formula  symmetry  method  remark  result
NbAlSn2O6  Pmm2  GGA-PBEsol  doubtful: it relaxed to a cell whose proportions differ from the given one's by over 8%  volume of the conventional unit cell 123.3 Å³; number of atoms in the cell 10
TiLiRbF6  P312  r2SCANh  -  volume of the conventional unit cell (9 atoms) 141.4 Å³